1. Nb₃Se₆Ti in No. 182: r2SCAN+rVV10 cell volume 408.0 Å³, number of atoms in the cell 20
2. CuOScSe in No. 25: MACE-MPA-0 (machine-learned potential) cell volume 64.92 Å³, number of atoms in the cell 4
3. As₄Ba₃Mg₂ in No. 12: DFT-PBEsol cell volume (Z = 2) 516.2 Å³, volume per atom 28.68 Å³
4. Cu6Au5In in Cmmm: DFT-r2SCAN cell volume (24 atoms) 355.4 Å³, volume per atom 14.81 Å³
5. Al₃Cu₂Y in No. 191: DFT-r2SCAN cell volume 98.41 Å³, number of formula units Z 1
6. CoF₆Rb₃ in No. 2: r2SCAN+U cell volume 181.9 Å³, number of formula units Z 1
7. AlB3N4 in Imm2: GFN1-xTB (tight binding) (remark: doubtful: it relaxed to a cell whose proportions differ from the given one's by over 8%) cell volume (Z = 2) 184.1 Å³
8. SnTe₂Zr₅ in No. 140: r2SCAN+rVV10 cell volume 703.0 Å³, number of formula units Z 4
9. Cd₃Se₂Te in No. 156: DFT-r2SCAN cell volume (6 atoms) 185.6 Å³
10. WRh2Cu in I4/mmm: PET-OMat-S (machine-learned potential) cell volume 111.5 Å³, number of atoms in the cell 8, volume per atom 13.93 Å³
11. CaF₆VZn in No. 149: CAM-B3LYP cell volume 120.1 Å³, number of formula units Z 1, volume per atom 13.35 Å³
12. FeRb₂Se₂ in No. 72: DFT-HSE06 cell volume 650.7 Å³, number of formula units Z 4, volume per atom 32.53 Å³
13. 2H-Se₂W: DFT-PBE cell volume (Z = 2) 145.6 Å³
14. BC₂Ca₃La₆Pb₃ in No. 12: DFT-PBEsol cell volume (Z = 2) 812.1 Å³
15. BeNaP in No. 194: optPBE-vdW cell volume (6 atoms) 103.7 Å³
16. Al₅As₂PSb₂ in No. 160: DFT-PBEsol cell volume (hexagonal axes) 745.3 Å³, number of formula units Z 3, volume per atom 24.84 Å³
17. SrCrF6 in R-3m: DFT (LDA) cell volume (hexagonal axes, 24 atoms) 275.5 Å³, volume per atom 11.48 Å³
18. GaSbTe₂Zr₂ in No. 115: DFT-r2SCAN cell volume 139.2 Å³, number of formula units Z 1, volume per atom 23.20 Å³
19. TbDy(PO4)2 in I-4m2: DFT-r2SCAN cell volume (Z = 2) 287.8 Å³
20. La₃O₁₃PaTh₃ in No. 148: DFT-r2SCAN cell volume (hexagonal axes, 120 atoms) 1883 Å³
21. Ag₂ClF in No. 123: DFT (LDA) cell volume (Z = 1) 65.85 Å³
22. Mg2RuH4 in Cmcm: r2SCAN+rVV10 cell volume (Z = 4) 276.4 Å³, volume per atom 9.870 Å³
23. matlockite-type BrEuF: r2SCAN+rVV10 cell volume (Z = 2) 125.9 Å³
24. AlCdGaTi in No. 25: DFT-HSE06 cell volume 134.1 Å³, number of formula units Z 2
25. FeInMn₂ in No. 123: BEEF-vdW (remark: doubtful: it relaxed to a cell whose proportions differ from the given one's by over 8%) cell volume (4 atoms) 61.30 Å³
26. AlBa₂Si₃ in No. 44: BEEF-vdW cell volume 316.7 Å³, number of atoms in the cell 12, volume per atom 26.39 Å³
27. C₄H₁₀N₂O₄ in No. 56: PET-MAD-S 1.6+D3(BJ) (machine-learned potential) cell volume 669.5 Å³, number of formula units Z 4
28. CuLaPdSn₂ in No. 11: PET-OMat-S (machine-learned potential) cell volume 225.5 Å³, number of formula units Z 2
29. Cs2Te in P63/mmc: r2SCAN+rVV10 cell volume (6 atoms) 283.1 Å³, volume per atom 47.18 Å³
30. O₇Pb₄Rb₂ in No. 2: DFT-r2SCAN cell volume 498.9 Å³, number of atoms in the cell 26
31. ordered Sn₀.₇₅Si₀.₂₅O₂ in No. 71: PET-OMAD-S (machine-learned potential) cell volume 265.2 Å³, number of atoms in the cell 24
32. zinc-blende HgSe in F-43m: revPBE cell volume (8 atoms) 255.1 Å³